| Formula | Symmetry | Method | Result |
|---|---|---|---|
| gold ruthenium oxide (Au2RuO6) | P2_1/c | r2SCAN+rVV10 | cell volume V (36 atoms) 427.3 Å³; volume per atom 11.87 Å³ |
| AuPF6 | Fm-3m | r2SCAN | cell volume V (32 atoms) 564.2 Å³; volume per atom 17.63 Å³ |
| Cd2AsP | P21/c | HSE06 | cell volume V (16 atoms) 364.5 Å³ |
| Ni3Fe3Se5S3 | Cm | r2SCAN | cell volume V 508.2 Å³; number of atoms in the cell 28 |
| Fe4RhPt | P2/m | PBEsol | cell volume V 75.33 Å³; number of atoms in the cell 6 |
| Ba2ZnSi2O7 | C2/c | revPBE | cell volume V 757.4 Å³; number of formula units Z 4; volume per atom 15.78 Å³ |
| intermetallic Au7AgCoSn3 | Imm2 | r2SCAN | cell volume V 443.4 Å³; number of formula units Z 2 |
| thallium nickel chloride (TlNiCl3) | P6_3/mmc | r2SCAN+U+rVV10 | cell volume V 232.5 Å³; number of atoms in the cell 10 |
| tin silicide (SnSi3) | P3m1 | LDA | cell volume V 90.24 Å³; number of formula units Z 1 |
| Zr4Cd2O | P-1 | PBEsol | cell volume V (7 atoms) 131.9 Å³ |
| RbKSn2O3 | P213 | r2SCAN+rVV10 | cell volume V (28 atoms) 601.2 Å³ |
| GaBrF | P-1 | vdW-DF | cell volume V (6 atoms) 144.1 Å³ |
| Cd3ZnTeSe3 | R3m | PBEsol | cell volume V (hexagonal axes) 681.3 Å³; number of formula units Z 3 |
| CuSc3P2Te2 | P-4m2 | MS2 | cell volume V 206.5 Å³; number of atoms in the cell 8; volume per atom 25.81 Å³ |
| intermetallic MgNb2Pt4Zn | R-3m | r2SCAN | cell volume V (hexagonal axes) 386.3 Å³; number of formula units Z 3 |
| WC-type NbN | P-6m2 | LAK | cell volume V (Z = 1) 22.82 Å³ |
| Cs6Y2ScAs3Se3 | P-62m | PET-OMAD-S (machine-learned potential) | cell volume V 637.9 Å³; number of formula units Z 1 |
| Cd3GeTe4 | Pm-3m | PET-OMat-S (machine-learned potential) | cell volume V 227.5 Å³; number of formula units Z 1 |
| Li2Mg2RuPdSn2 | P-4m2 | r2SCAN | cell volume V (8 atoms) 132.3 Å³ |
| hcp palladium | - | PET-OMat-S (machine-learned potential) | cell volume V (2 atoms) 30.77 Å³; volume per atom 15.38 Å³ |
| Sr4CaCdN2Bi2 | P4/mmm | r2SCAN | cell volume V 262.3 Å³; number of atoms in the cell 10; volume per atom 26.23 Å³ |
| CdHgSSe | P3m1 | r2SCAN | cell volume V 110.1 Å³; number of atoms in the cell 4; volume per atom 27.52 Å³ |
| palladium platinum selenide (PdPtSe4) | C2/m | r2SCAN+rVV10 | cell volume V 244.0 Å³; number of formula units Z 2 |
| RbAuSeS2 | C2/c | r2SCAN | cell volume V 584.8 Å³; number of atoms in the cell 20 |